Simulation summary

Within GGA-PBEsol, RbKCdO2 in I4mm, tetragonal is found to have a conventional cell volume (Z = 2) of 224.9 Å³.

Within optB88-vdW, alpha-magnesium antimonide is found to have a volume of the unit cell of 132.1 Å³ and a number of atoms in the cell of 5.

ThPd2H2 in P6/mmm, hexagonal was studied in r2SCAN+rVV10, where its volume of the conventional unit cell (Z = 1) equals 67.11 Å³.

Within PET-OMAD-S (machine-learned potential), Ga4Al2BP7 in R3m, rhombohedral is found to have a conventional cell volume (hexagonal axes, 42 atoms) of 794.8 Å³ and a volume per atom of 18.92 Å³.

Within Stillinger-Weber (force field), Zn4TeSSe2 in Cm, monoclinic is found to have a cell volume of 377.3 Å³, a number of atoms in the cell of 16 and a volume per atom of 23.58 Å³.

TiRhPtZn in I-4m2 was studied in MACE-MPA-0 (machine-learned potential), where its unit cell volume (8 atoms) equals 117.5 Å³.

Within MACE-MPA-0 (machine-learned potential), MgCuO2 in I41/amd, tetragonal is found to have a cell volume V (16 atoms) of 160.7 Å³ and a volume per atom of 10.05 Å³.

Within LDA, ordered CaSe0.5Te0.5 in R3m, rhombohedral is found to have a unit cell volume (hexagonal axes, 12 atoms) of 446.4 Å³ and a volume per atom of 37.20 Å³.

NiSi in Pmmn was studied in WC, where its conventional cell volume (4 atoms) equals 45.75 Å³.

Sr4Bi11 in P-1, triclinic was studied in r2SCAN+rVV10, where its cell volume V (15 atoms) equals 503.2 Å³.

Ta8Nb8InSe6S in P4mm, tetragonal was studied in optB88-vdW, where its unit cell volume (Z = 1) equals 452.9 Å³.

Ca3BN3 in P4/mmm, tetragonal was studied in MS2, where its unit cell volume equals 102.9 Å³ and its number of formula units Z equals 1.

nickel disilicide (NiSi2) in Fm-3m, cubic was studied in vdW-DF-cx, where its conventional cell volume equals 161.2 Å³, its number of formula units Z equals 4 and its volume per atom equals 13.44 Å³.

Within GGA-PBEsol, MgCd2ZnSO3 in Pm, monoclinic is found to have a unit cell volume of 124.7 Å³ and a number of atoms in the cell of 8.

Within GGA-PBE, CdCuO2 in P4/mmm is found to have a volume of the conventional unit cell (Z = 1) of 47.61 Å³.

Within r²SCAN, Rh2CoPtAl4 in Cmmm, orthorhombic is found to have a unit-cell volume of 210.0 Å³ and a number of formula units Z of 2.